formula	symmetry	case	theory	remark	result	experimental value
FeGeSe2	Pmn2_1	-	r²SCAN	-	site magnetic moment (max.) 3.12 Bohr magnetons; spontaneous magnetization 0.00 T; energy of the lowest non-ferromagnetic order relative to the ferromagnetic state -300 meV per magnetic atom	-
Ta2Mo3B4	Immm	-	GGA-PBE	-	crystallographic density Dx 11.16 g cm⁻³; ΔE vs. competing phases 47 meV per atom; cohesive energy 7.27 eV atom⁻¹; electronic DOS g(EF) 0.46 per eV per atom	-
TiAs2S5	C2	-	vdW-DF-cx	-	crystallographic density Dx 3.56 g cm⁻³; ΔE vs. competing phases 39 meV per atom	-
BaSr(CO3)2	R-3c	-	r²SCAN	-	crystallographic density Dx 3.69 g cm⁻³; ΔE vs. competing phases 55 meV per atom; cohesive energy 6.01 eV atom⁻¹	-
RaCd2As2	P-3m1	-	HSEsol	-	magnetic moment per atom 0.0 μB per atom	-
LiFe6Ge4	R-3m	(0001) surface, 6.4 Å film	GGA-PBEsol	-	magnetic moment per atom 1.0 μB per atom	-
RbCo2F7	P4/mbm	-	r²SCAN	-	crystallographic density Dx 3.96 g cm⁻³; ΔE vs. competing phases 27 meV per atom; cohesive energy 3.99 eV atom⁻¹	-
MoS2–WS2 alloy (30% WS2) doped with Ta to 10^20.7 cm⁻³, grown at 1100 °C, anion share 1 and a hydrogen partial pressure of 10^−4 bar, with a post-growth anneal at 675 °C	-	-	r²SCAN	hydrogen from H2 or its compound with the anion, whichever gives it the lower chemical potential; in holes, at the solubility limit	log10 doping limit (cm⁻³) 20.63	-
La2CF	P-3m1	-	r²SCAN	-	average volume per atom 22 Å^3/atom	-
beta-GaS	-	two-dimensional crystal, 2-layer	PBE+D4	-	cleavage energy 0.4 J/m^2	-
Na7Ge3SbO12	P2	-	a learned potential, on a structure that the potential relaxed and DFT didn't	-	volume of the MLFF-optimized structure without DFT optimization 10.80 Å^3/atom; MLIP formation energy (MLIP-relaxed structure, no DFT relaxation) -1.948 eV atom⁻¹; MLP-predicted formation energy with respect to competing phases for a structure relaxed by the MLP only, without DFT 84 meV per atom	-
CaCdO2	P6_3mc	-	r²SCANh	-	magnetic moment per atom 0.0 μB per atom	-
K3HgCl3	Pm-3m	-	r²SCAN+rVV10	-	average volume per atom 35 Å^3/atom	-
InAlAsSb	R3m	neutral In-on-As antisite, 28-atom cell	GGA-PBE	-	average outward breathing displacement of the defect's nearest neighbours 0.129 angstrom; maximum change in position of a host atom 0.258 angstrom	-
Ti2NbGaB4	P3m1	-	GGA-PBEsol	-	room-temperature resistivity 24 uOhm cm	-
LiAlTi2N4	P2/m	-	r²SCAN	-	enthalpy of formation -1.5 eV atom⁻¹	-
LuY2Pt	P21/c	-	r²SCAN	-	site magnetic moment (max.) 0.06 Bohr magnetons; spontaneous magnetization 0.04 T; abs((N_↑ − N_↓)/(N_↑ + N_↓)) at EF 6 %	-
Fe2O3	C2	-	r²SCAN+U	-	enthalpy of formation -1.7 eV atom⁻¹	Fe2O3 (hematite, R-3c): formation enthalpy -822.54 kJ/mol (298 K)
3C-SiC	-	uniaxial [110] strain of -2.4%	GGA-PBEsol	-	calculated band-gap energy 1.0 eV	unstrained SiC (β (cubic, diamond-type), F-43m): band gap 2.2 eV
CsLaMo2O8	P4/nnc	-	HSE	-	calculated lowest direct bandgap 5.39 eV	-
Fe3O4Br	Cc	-	GGA-PBE	-	crystallographic density Dx 3.01 g cm⁻³; cohesive energy 4.66 eV atom⁻¹	-
CuTaW2	P4mm	-	EAM (force field)	doubtful: it relaxed to a cell whose proportions differ from the given one's by over 8%	average volume per atom 16 Å^3/atom	-
LaN2	C2/c	-	GGA-PBE	-	crystallographic density Dx 6.23 g cm⁻³; cohesive energy 5.80 eV atom⁻¹; electronic DOS g(EF) 0.53 per eV per atom	-
KPo	P63/mmc	-	r²SCAN+rVV10	-	bulk modulus 17 GPa	-
YCo4B	P6/mmm	-	r²SCAN	-	calculated band-gap energy 0.0 eV	-
KAgBi	P6_3/mmc	-	r²SCAN	-	crystallographic density Dx 5.69 g cm⁻³; cohesive energy 2.17 eV atom⁻¹; electronic DOS g(EF) 0.55 per eV per atom	-
Si2GeO6	C2	neutral O-site vacancy (site 3 of 3), 54 atoms per supercell, pure elements as reference	GGA-PBE	-	E_f 5.1 eV	-
TlTbTe4	P4/nbm	-	HSE	4f levels left out	calculated lowest direct bandgap 1.61 eV	-
Lu2NiGaO6	P-6m2	-	the learned potential PET-OMATPES, at its own relaxed structure and not DFT's	-	volume after relaxation with a machine learning potential 11.55 Å^3/atom; MLIP formation energy (MLIP-relaxed structures) -2.753 eV atom⁻¹; formation energy with respect to competing phases, with relaxations and energies from the same ML interatomic potential 68 meV per atom	-
ZnMn3O4	P-43m	-	r²SCAN+U	-	average volume per atom 13 Å^3/atom	-
ScGaAl2N4	R3m	-	PET-MAD-S 1.6 (machine-learned potential)	-	lowest ω_opt(Γ) (< 0 if imaginary) 133.9 cm⁻¹	-
GeBiSbSe4	-	sheet, two layers, turned 180°, Se over a deeper Se	rev-vdW-DF2	-	DOS near EF (about ±0.2 eV) 0.124 states/eV per atom	-